Calculated properties

DFT-r2SCAN predicts that Sr$_2$Cu$_3$AgSn$_4$ (space group P-4m2) has a modulus of elasticity of 63.5 GPa, a Poisson's ratio ν of 0.34, a volumetric mass density of 6.89 g/cc, a bulk modulus (K) of 64.7 GPa, a Pugh's ratio B/G of 2.73 and a longitudinal wave velocity of 3.74 km/s.